Calculated properties

compound & space group & method & result \\
\hline
Ru$_{3}$V$_{5}$ & P4/mmm & PET-OMAD-S (machine-learned potential) & conventional cell volume (Z = 1) 103.9 Å³; volume per atom 12.99 Å³ \\
Cs$_{3}$NiO$_{4}$ & Imm2 & r²SCAN+rVV10 & volume of the conventional unit cell 364.2 Å³; number of atoms in the cell 16; volume per atom 22.76 Å³ \\
ClSSc & R3m & rev-vdW-DF2 & cell volume (hexagonal axes) 255.0 Å³; number of atoms in the cell 9 \\
LiNbO3-type lead nickelate & - & r²SCAN+U & volume of the conventional unit cell (hexagonal axes) 355.2 Å³; number of formula units Z 6 \\
S$_{3}$Sn$_{4}$Te & R$\bar{3}$m & LDA & unit cell volume (hexagonal axes) 595.2 Å³; number of formula units Z 3 \\
AgLiS & Cmme & PBEsol & volume of the conventional unit cell 221.7 Å³; number of formula units Z 4 \\
MnFeB2 & Imm2 & MACE-MPA-0 (machine-learned potential) & volume of the conventional unit cell (8 atoms) 69.67 Å³ \\
CoGeLu & Pnma & r2SCAN & unit-cell volume 200.0 Å³; number of atoms in the cell 12; volume per atom 16.67 Å³ \\
B$_{10}$N$_{4}$O$_{9}$ & P$\bar{6}$2m & r2SCAN & volume of the unit cell (Z = 3) 838.4 Å³; volume per atom 12.15 Å³ \\
Ge$_{3}$In$_{4}$O$_{14}$Si & R$\bar{3}$m & PBE & unit cell volume (hexagonal axes) 704.0 Å³; number of formula units Z 3; volume per atom 10.67 Å³ \\
Mg(BF$_{4}$)$_{2}$ (magnesium fluoroborate) & P$\bar{3}$m1 & r2SCAN & volume of the conventional unit cell 127.7 Å³; number of atoms in the cell 11 \\
L10 InMg & - & r2SCAN & unit cell volume 45.36 Å³; number of atoms in the cell 2 \\